r2SCAN gives ZnNi4Sc (space group No. 216) a unit-cell volume (24 atoms) of 299.3 Å³.
r2SCAN gives Mn2LaC3 (space group No. 63) a cell volume of 313.2 Å³, a number of formula units Z of 4 and a volume per atom of 13.05 Å³.
r2SCAN gives InS2 (space group P-3m1) a cell volume V (Z = 1) of 63.28 Å³ and a volume per atom of 21.09 Å³.
r2SCAN gives PtLa2Ba (space group No. 166) a cell volume (hexagonal axes, Z = 3) of 503.1 Å³.
r2SCAN predicts that Fe3CuO6 (space group No. 4) has a volume of the conventional unit cell of 197.4 Å³ and a number of formula units Z of 2.
r2SCAN gives Ru5Ag2 (space group No. 139) a unit-cell volume (14 atoms) of 204.1 Å³ and a volume per atom of 14.58 Å³.
r2SCAN+rVV10 predicts that C16H12N2O5Pb (space group No. 15) has a cell volume V of 1518 Å³ and a number of formula units Z of 4.
r2SCAN predicts that Mg2ScSi2 (space group No. 194) has a unit cell volume of 419.6 Å³, a number of formula units Z of 4 and a volume per atom of 20.98 Å³.
LDA gives Cd2MnI2Cl4 (space group C2/m) a unit-cell volume (Z = 2) of 492.4 Å³ and a volume per atom of 27.35 Å³.
r2SCAN+rVV10 predicts that Mn3Cd3As2Te3 (space group Imm2) has a unit cell volume of 615.8 Å³ and a number of formula units Z of 2.
r2SCAN predicts that Ga2ZnGeP4 (space group No. 121) has a cell volume of 321.1 Å³ and a number of formula units Z of 2.
r2SCAN predicts that C2GeSi5 (space group No. 25) has a unit cell volume of 121.6 Å³ and a number of formula units Z of 1.
BLYP gives Au2V (space group No. 63) a unit-cell volume (Z = 4) of 216.7 Å³.
r2SCAN gives WSrTeO6 (space group No. 113) a cell volume of 276.8 Å³, a number of formula units Z of 2 and a volume per atom of 15.38 Å³.
PBEsol predicts that AlGa3As4 (space group No. 6) has a unit cell volume of 368.0 Å³ and a number of atoms in the cell of 16.
r2SCAN+rVV10 gives Cu2KS2 (space group No. 84) a unit cell volume (10 atoms) of 245.0 Å³.